Simulation summary

Calculations on Rb2Zr(IO3)6 (R-3) with DFT (r2SCAN) yield a main component V_zz of the EFG tensor at Rb of 3.26 ×10²¹ V/m², a Rb quadrupolar asymmetry parameter η_Q of 0.00, a magnitude of the Rb quadrupole coupling constant of 10.5 MHz, a maximum rubidium nuclear quadrupole resonance (NQR) frequency of 5.26 MHz, a main component V_zz of the EFG tensor at Zr of -0.51 ×10²¹ V/m² and a Zr quadrupolar asymmetry parameter η_Q of 0.00. Calculations on the NaAlF4 (010)/Sb2Te2Se (0001) heterojunction with r²SCAN+rVV10 with HSE06 band edges yield a valence band offset E_v(film) − E_v(substrate) of -5.12 eV and a conduction band offset E_c(film) − E_c(substrate) of 3.97 eV.